DFT results

LDA against the same mixture relaxed again predicts that ScZr6N8 [Fm-3m] (compare: mixture) has a LDA energy relative to the mixture of competing phases of 16 meV per atom.